First-principles data

We ran GGA-PBEsol on Pd<sub>2</sub>Pb (#194) and found that its cell volume (Z = 2) is 104.8 Å³.
We ran r²SCAN on La<sub>2</sub>Pd<sub>2</sub>In (#127) and found that its cell volume (Z = 2) is 248.6 Å³ and its volume per atom is 24.86 Å³.
When Hf<sub>2</sub>Cl<sub>4</sub>IBr<sub>3</sub> (#1) is calculated with PET-OMat-S+D3(BJ) (machine-learned potential), the cell volume (10 atoms) is 314.1 Å³ and the volume per atom is 31.41 Å³.
We ran r²SCAN on B<sub>2</sub>AsP (#115) and found that its cell volume (12 atoms) is 151.8 Å³.
When CoNiIn<sub>2</sub> (#123) is calculated with r²SCAN (remark: doubtful), the cell volume (4 atoms) is 61.00 Å³.
When Cu<sub>3</sub>Rh (#194) is calculated with r²SCAN, the cell volume (8 atoms) is 97.10 Å³.
When Pt<sub>3</sub>TeSe<sub>4</sub>S (#8) is calculated with r2SCAN+D3(BJ), the cell volume is 385.6 Å³ and the number of formula units Z is 2.
When In4AsP3 (Cm) is calculated with r²SCAN, the cell volume is 422.7 Å³, the number of atoms in the cell is 16 and the volume per atom is 26.42 Å³.
When LiNbPtCd (#216) is calculated with GGA-PBE, the cell volume is 260.3 Å³, the number of atoms in the cell is 16 and the volume per atom is 16.27 Å³.
When CuAg<sub>2</sub>SnTe<sub>4</sub> (#121) is calculated with HSE06, the cell volume (16 atoms) is 496.8 Å³.
When Tl<sub>2</sub>TeSe<sub>2</sub> (#15) is calculated with r2SCAN+rVV10, the cell volume (20 atoms) is 598.2 Å³.
When LaNdZr2O7 (Imma) is calculated with GGA-PBEsol, the cell volume is 607.4 Å³ and the number of atoms in the cell is 44.
When AgAuZnSiSe4 (I-4) is calculated with PET-MAD-S 1.6+D3(BJ) (machine-learned potential), the cell volume is 374.6 Å³, the number of formula units Z is 2 and the volume per atom is 23.41 Å³.
We ran r²SCAN on ordered Hf<sub>0.75</sub>Zr<sub>0.25</sub>O<sub>2</sub> (#123) and found that its cell volume is 130.0 Å³, its number of atoms in the cell is 12 and its volume per atom is 10.84 Å³.
When trigonal BaSi<sub>2</sub> is calculated with HSE06, the cell volume (Z = 1) is 76.10 Å³.
When AlIn<sub>3</sub> (#221) is calculated with GGA-PBE, the cell volume is 99.55 Å³ and the number of formula units Z is 1.
When CsTaF<sub>6</sub> (#148) is calculated with r²SCAN, the cell volume (hexagonal axes) is 435.4 Å³ and the number of atoms in the cell is 24.
When InSnPS<sub>6</sub> (#146) is calculated with GGA-PBEsol, the cell volume (hexagonal axes, 27 atoms) is 546.8 Å³.
We ran r²SCAN on Cu2SiTe3 (Imm2) and found that its cell volume (Z = 2) is 312.3 Å³.
We ran r²SCAN on SrZnOTe (#36) and found that its cell volume (16 atoms) is 379.8 Å³.
When PdTl<sub>2</sub>Cl<sub>6</sub> (#225) is calculated with GGA-PBEsol, the cell volume is 901.2 Å³, the number of atoms in the cell is 36 and the volume per atom is 25.03 Å³.
When LaMnFeGe<sub>2</sub> (#119) is calculated with PET-OMat-S (machine-learned potential), the cell volume is 181.3 Å³ and the number of formula units Z is 2.
We ran r²SCAN on Cs<sub>4</sub>VSe<sub>4</sub> (#142) and found that its cell volume (72 atoms) is 2735 Å³ and its volume per atom is 37.98 Å³.
When Ru<sub>3</sub>NiCo<sub>3</sub> (#160) is calculated with r²SCAN (remark: doubtful), the cell volume (hexagonal axes, 21 atoms) is 257.8 Å³ and the volume per atom is 12.28 Å³.
We ran GGA-PBEsol on TaWSi4 (P-1) and found that its cell volume (6 atoms) is 83.16 Å³ and its volume per atom is 13.86 Å³.
We ran r2SCAN+rVV10 on As4TeSe5 (Cm) and found that its cell volume is 569.6 Å³, its number of formula units Z is 2 and its volume per atom is 28.48 Å³.
We ran r²SCAN on KTlAl2As4S10 (P1) and found that its cell volume is 463.1 Å³ and its number of formula units Z is 1.
When Ga<sub>3</sub>InP<sub>4</sub> (#160) is calculated with GGA-PBEsol, the cell volume (hexagonal axes) is 513.1 Å³ and the number of formula units Z is 3.
When Hf<sub>4</sub>Ru<sub>5</sub>In (#123) is calculated with optB88-vdW, the cell volume is 169.8 Å³, the number of atoms in the cell is 10 and the volume per atom is 16.98 Å³.
We ran r2SCAN+D3(BJ) on C<sub>26</sub>H<sub>10</sub>F<sub>4</sub>S<sub>4</sub> (#14) and found that its cell volume is 989.1 Å³, its number of formula units Z is 2 and its volume per atom is 11.24 Å³.
We ran r²SCAN on TlPb2TaO6 (C2/m) and found that its cell volume is 285.6 Å³, its number of atoms in the cell is 20 and its volume per atom is 14.28 Å³.
We ran GGA-PBEsol on InCdBiBr<sub>5</sub>Cl (#1) and found that its cell volume (Z = 1) is 307.5 Å³.